Cd2Mg3ZnO6 (No. 1) by MACE-MPA-0 (machine-learned potential) => cell volume (12 atoms) 163.9 Å³, volume per atom 13.66 Å³
In2Se (No. 164) by rSCAN => cell volume (Z = 1) 83.01 Å³
Sr8Bi3SbTe2 (Pm) by r2SCAN+rVV10 => cell volume (Z = 1) 565.0 Å³
Pd3Ni (No. 15) by PBEsol => cell volume (Z = 4) 218.7 Å³, volume per atom 13.67 Å³
famatinite Cu3SbS4 (I-42m) by PBEsol => cell volume 305.1 Å³, number of formula units Z 2
BCN (No. 9) by r²SCAN => cell volume (48 atoms) 446.4 Å³, volume per atom 9.300 Å³
WFeCo6 (No. 123) by r²SCAN (remark: not the ground state; doubtful) => cell volume (8 atoms) 89.04 Å³, volume per atom 11.13 Å³
Co2RhIr3 (No. 166) by r²SCAN => cell volume (hexagonal axes) 476.6 Å³, number of formula units Z 6
Cs2AgVSe2S2 (No. 43) by r²SCAN => cell volume 2104 Å³, number of atoms in the cell 64, volume per atom 32.88 Å³
Ge2Si (No. 156) by Tersoff (force field) => cell volume (Z = 4) 260.5 Å³
orthorhombic Ti3Sn by PET-MAD-S 1.6 (machine-learned potential) => cell volume 287.6 Å³, number of formula units Z 4
InAl3NSb3 (No. 160) by MS0 => cell volume (hexagonal axes) 622.3 Å³, number of formula units Z 3
Sb3AsS3 (No. 166) by rev-vdW-DF2 => cell volume (hexagonal axes, 42 atoms) 1047 Å³
LuNi2B2C (I4/mmm) by r2SCAN+rVV10 => cell volume (Z = 2) 123.8 Å³
Nb2S5 (C2/m) by SevenNet-l3i5 (machine-learned potential) => cell volume 425.2 Å³, number of formula units Z 2
chalcopyrite CuInS2 (I-42d) by PBE => cell volume 349.8 Å³, number of formula units Z 4